Calculated properties

YPtCu (P-6m2, #187) by r²SCAN → cell volume 57.72 Å³, number of formula units Z 1, volume per atom 19.24 Å³
Cs2In2(Te4O10)(TeO3)2 (P-1) by r²SCAN → unit-cell volume 478.1 Å³, number of atoms in the cell 26
YScInN3 (Imm2, #44) by GGA-PBEsol → volume of the unit cell (12 atoms) 152.5 Å³
GeHfCSn (P3m1) by PET-OMAD-S (machine-learned potential) → unit cell volume (Z = 1) 76.70 Å³
Ag3(PO4)2 (P1, #1) by r²SCAN → unit-cell volume (Z = 1) 189.3 Å³, volume per atom 14.56 Å³
Rb2CdPu3O12 (P-1, #2) by r2SCAN+U → cell volume V 326.2 Å³, number of atoms in the cell 18
BaPtS6 (P-1) by r2SCAN+rVV10 → unit cell volume (Z = 1) 232.7 Å³
ReGa4 (Im-3m) by r²SCAN → cell volume 190.3 Å³, number of atoms in the cell 10, volume per atom 19.03 Å³
Cs2HgF (C2/m, #12) by r2SCAN+rVV10 → unit cell volume (Z = 4) 612.2 Å³
InGaO3 (R32) by GGA-PBEsol → unit cell volume (hexagonal axes) 336.4 Å³, number of formula units Z 6
Th5Ni2Sb4Te4 (I-4, #82) by r2SCAN+rVV10 → conventional cell volume (Z = 2) 851.7 Å³, volume per atom 28.39 Å³
CsLiWO4 (F-43m, #216) by GGA-PBE → cell volume V 625.4 Å³, number of atoms in the cell 28